Calculated properties

RhSbSe (space group Pbca) was studied in r2SCAN, where its total spin moment equals 0.00 μB per formula unit. Within PBE, LiTiC$_{2}$O$_{6}$ (space group R32) (remark: another spin order may be lower) is found to have a total spin moment of 1.0 μB per formula unit. Within r2SCAN, Ni$_{2}$Ga$_{2}$Ge (space group P-3m1) is found to have a total spin moment of 0.00 μB per formula unit. Ca$_{2}$C$_{3}$ (space group Pa-3) was studied in r2SCAN+rVV10, where its total spin moment equals 0.00 μB per formula unit. Within r2SCAN, MgThN2 (space group R-3m) is found to have a total spin moment of 0.00 μB per formula unit. Within AM05, FeIr3 (space group P4/mmm) is found to have a total spin moment of 0.00 μB per formula unit. Within r2SCAN+rVV10, Ga$_{3}$AsSe$_{3}$ (space group Cm) is found to have a total spin moment of 0.00 μB per formula unit. Within r2SCAN, LiLa$_{2}$H$_{4}$ (space group I4/mmm) is found to have a total spin moment of 0.00 μB per formula unit. Eu$_{9}$MgB$_{20}$O$_{41}$S$_{2}$ (space group P6$_{3}$/m) was studied in revPBE+D3, where its total spin moment equals 57.00 μB per formula unit. Ti$_{2}$V$_{3}$N$_{2}$H$_{4}$ (space group I4/mmm) was studied in PBE, where its total spin moment equals 0.00 μB per formula unit. Within HSE06+D3, WMoSe$_{3}$S (space group P-3m1) is found to have a total spin moment of 0.00 μB per formula unit. GaGeSe (space group R-3m) was studied in HSE06+D3, where its total spin moment equals 0.00 μB per formula unit. Within r2SCAN+rVV10, K$_{3}$Na(TeO$_{3}$)$_{2}$ (space group P-3) is found to have a total spin moment of 0.00 μB per formula unit. Within r2SCAN, KNaCoF$_{4}$ (space group Fmm2) (remark: doubtful: the cell isn't fully relaxed) is found to have a total spin moment of 0.00 μB per formula unit. ThCo$_{2}$SiC (space group Cmcm) was studied in r2SCAN, where its total spin moment equals 0.00 μB per formula unit. Mn$_{2}$RuAuSb$_{2}$ (space group P-4m2) was studied in LDA (remark: another spin order may be lower), where its total spin moment equals 7.00 μB per formula unit.